Simulation summary

Calculations on Nb3Y on amorphous Al2O3 with r2SCAN with HSE06 band edges (remark: a learned potential made the glass; doubtful) yield a p-type Schottky barrier of 4.80 eV.
With r2SCAN + SOC, we obtain for AgCd2GaSe4 in Pm (remark: The undoped crystal's own electrons and holes change the coefficient by 10 μV/K or more up to 10²⁰ per cm³ at 300 K, up to 10²⁰ at 600 K and up to 10²⁰ at 900 K, and the second set's often at heavier doping and lower temperature too. Those values, of which some even have their sign reversed, hang on the gap, and on giving electrons and holes the same relaxation time. r2SCAN usually makes a gap too narrow. HSE06 gives these bands a gap of 0.02 eV) an intrinsic Seebeck coefficient at room temperature of 13 μV/K, an intrinsic Seebeck coefficient at 600 K of -3 μV/K and an intrinsic Seebeck coefficient at 900 K of -14 μV/K.
Calculations on YCu3P in P4mm with GGA-PBEsol yield an average DOS within approximately ±0.2 eV of the Fermi level of 0.378 states/eV per atom, an arithmetic mean of the Voigt and Reuss shear moduli of 60.39 GPa, a modulus of elasticity (Hill average) of 156.7 GPa, an elastic tensor component C11 of 209.5 GPa, an elastic tensor component C12 of 72.54 GPa and an elastic tensor component C13 of 104.1 GPa.
Calculations on Y2Pd3Pt3 in Pmmm with r²SCAN yield a cell volume per atom of 17.2 A^3/atom.
With r2SCAN+rVV10, we obtain for C8H24Cl6N2Re in Fm-3m a V_zz at the C nucleus of 4.20 ×10²¹ V/m², a (V_xx − V_yy)/V_zz at the C site of 0.00, a V_zz at the Cl nucleus of 15.1 ×10²¹ V/m², a (V_xx − V_yy)/V_zz at the Cl site of 0.00, an absolute value of the nuclear quadrupole coupling constant of chlorine of 29.8 MHz and a highest zero-field quadrupole resonance frequency of the Cl nuclei of 14.9 MHz.
With r2SCAN+rVV10, we obtain for the Ba3Pd2Sb4(100) surface in C2/m (terminated by half a layer of Ba over Sb) a specific surface energy of 0.85 J/m^2.
Calculations on GaCrSbO6 in P42nm with r2SCAN+U yield a rigidity modulus of 97.9 GPa, a Young's modulus of 257 GPa, a negative ratio of transverse to axial strain of 0.31, a crystal density of 6.07 g/cm^3, a modulus of hydrostatic compression of 227 GPa and a universal anisotropy index A^U of 1.4.
With r²SCAN, we obtain for Ti2NbMo in C2/m an absolute value of the nuclear quadrupole coupling constant of molybdenum of 2.15 MHz and a highest zero-field quadrupole resonance frequency of the Mo nuclei of 0.576 MHz.
With PET-OMAD-S (machine-learned potential), we obtain for HfZr3Au8 in Immm a lowest zone-centre optic mode frequency (negative when imaginary) of 41.02 cm⁻¹.
With HSE06 + SOC, we obtain for p-type carriers in Cu2CdGeTe3S in Cm a thermopower at 600 K for a doping level of 1e+18 cm⁻³ of 511 μV/K, a thermopower at 600 K for a doping level of 1e+19 cm⁻³ of 321 μV/K, a thermopower at 600 K for a doping level of 1e+20 cm⁻³ of 166 μV/K and a thermopower at 600 K for a doping level of 1e+21 cm⁻³ of 78 μV/K.
Calculations on sodium sulfite in P-3 (at 300 K) with r²SCAN yield a frequency at 50% cumulative lattice thermal conductivity for 100 nm grains of 65 cm⁻¹ and a frequency at 90% cumulative lattice thermal conductivity for 100 nm grains of 182 cm⁻¹.
Calculations on V_Ag in CaLaAgTe3 in P21/m (in the growth that favours it most) with r2SCAN+rVV10 with HSE06 band edges yield a defect formation energy at mid-gap of 0.52 eV.